Formula & Space group & Functional & Magnetic moment [μB/formula unit] \\
\hline
InKP$_2$S$_7$ & C2, No. 5 & DFT (r2SCAN) & 0.00 \\
LiPd2Zn & Fm-3m & DFT-PBEsol & 0.00 \\